Computed values

Q: What does r²SCAN+rVV10 give for CsSmTiS4 (P21/m)?
A: The shortest Ti–S distance is 2.21 Å, the shortest Sm–S distance is 2.84 Å and the shortest Cs–S distance is 3.40 Å.

Q: What does r2SCAN give for SrRh6Se8 (R-3)?
A: The average Bader volume per Sr atom is 19.0 Å^3, the average Bader volume per Rh atom is 16.1 Å^3 and the average Bader volume per Se atom is 23.8 Å^3.

Task: estimate the HSE06 with spin–orbit coupling result for Ba3Ta2S8 (P2/m).
Answer: intrinsic Seebeck coefficient along the direction of highest electrical conductivity at 900 K -213 μV K⁻¹, zero-doping Seebeck coefficient at 900 K in the second most conductive principal direction -601 μV K⁻¹ and zero-doping Seebeck coefficient at 900 K in the third most conductive principal direction -275 μV K⁻¹

Task: estimate the PET-OMat-S (machine-learned potential) result for substitutional Ni on the Pd site in Y2Pd2In (P4/mbm) (1 in 12).
Answer: substitution energy 0.9 eV

Q: What does r2SCAN give for a LiCrGe2O6(001) slab (C2/c) (5.1 Å film)?
A: The surface energy γ is 1.5 J m⁻².

Task: estimate the PBEsol result for NiAs-type PtSn (P63/mmc) (-1.5% biaxial strain in the (0001) plane).
Answer: frequency of the lowest Γ-point optical mode (negative values denote imaginary frequencies) 84.98 1/cm

Q: What does r²SCAN+U give for a SrTi4O8(001) slab (C2/m) (top layer half a plane of Sr, then 4 O) (remark: The ionisation energy lies outside the usual range, so it may be wrong)?
A: The surface energy γ is 0.7 J m⁻².

Task: estimate the r²SCAN+rVV10 result for Rb3Pm3PaS8 (R-3m) (remark: 4f levels left out).
Answer: calculated minimum direct band gap 0.41 eV and bandgap calculated with spin–orbit coupling (SOC) 0.34 eV

Q: What does r2SCAN give for V2O2(CN2) (P-3m1)?
A: The in-plane (ab) hole effective mass is 4.2 m_e and the effective hole mass along the crystallographic c axis is 1.2 m_e.

Task: estimate the r2SCAN result for Li4MgSeO6 (C2).
Answer: electron DOS effective mass 0.78 m_e, conduction band effective density of states N_c at 300 K 1.7e+19 cm^-3, energy distance from the lowest conduction band to the next 4.21 eV, effective mass of a hole (m*_h) 2.3 m_e, m_h* (DOS) 3.1 m_e and valence band effective density of states N_v at 300 K 1.4e+20 cm^-3

Q: What does r2SCAN give for TaRuAs (F-43m) (at 300 K)?
A: The lattice thermal conductivity is 27 W/mK, the monoisotopic lattice thermal conductivity is 28 W/mK, the lattice thermal conductivity κ_L for 100 nm grains is 15 W/mK, the lattice thermal diffusivity is 12 mm²/s, the isochoric volumetric heat capacity is 2.22 MJ/(m³ K) and the heat-capacity-weighted phonon–phonon linewidth in per cent of frequency is 0.35.

Q: What does r²SCAN+rVV10 give for Cs2PSe5 (P-1)?
A: The modulus of elasticity in shear is 7 GPa and the Young's modulus (Y) is 18 GPa.

Q: What does r²SCAN+rVV10 give for a NaYZn2Te4(01-12) slab (P-3m1)?
A: The surface ionization potential (IP) is 5.1 eV.

Q: What does r2SCAN give for a Co2NiB(201) slab (Pnma)?
A: The WF is 4.8 eV.

Q: What does r2SCAN give for Ta2Rh5Pt (Pbam)?
A: The (ρλ)_max (worst transport axis) is 11.8 ×10⁻¹⁶ Ω m².

Q: What does r²SCAN with HSE06's shift give for non-crystalline GeSiTeSe (atomic ratio Ge:Si:Te:Se = 13:18:22:47) (remark: a learned potential made the glass; this method failed a lab check: Tauc gap, between like materials)?
A: The calculated optical band gap E_g from the Tauc plot is 1.145 eV.